First-principles data

## rhombohedral NpB2Ge [R-3m]
DFT (LDA) results
volume of the conventional unit cell (hexagonal axes): 533.9 Å³
number of atoms in the cell: 36
volume per atom: 14.83 Å³

## orthorhombic LaNiAl2 [Cmcm]
DFT-PBEsol results
unit cell volume (16 atoms): 308.0 Å³